According to r2SCAN, MnAl2Si (space group P6_3/mmc) (remark: The state that began with all its spins parallel has lost its moments, and lies 12 meV per spin above this order in r2SCAN, which is far less than parallel spins do in the model. So its spins don't follow the model, and none of these values can be relied on) has a magnon bandwidth of 300 meV and a slowest magnon speed of 37 km/s.